Simulation summary

C20H36N2O4 in P-1 | r²SCAN+rVV10 | number of 2p electrons per carbon atom in filled states: 3.0 | barycentre of the filled part of the C 2p band referenced to the valence band edge E_v: -3.82 eV | number of 1s electrons per hydrogen atom in filled states: 0.7 | barycentre of the filled part of the H 1s band referenced to the valence band edge E_v: -4.16 eV | number of 2p electrons per oxygen atom in filled states: 4.7 | barycentre of the filled part of the O 2p band referenced to the valence band edge E_v: -3.04 eV
AcInTeO6 in P-31c | r2SCAN meta-GGA | number of 2p electrons per oxygen atom in filled states: 4.9 | barycentre of the filled part of the O 2p band referenced to the valence band edge E_v: -1.92 eV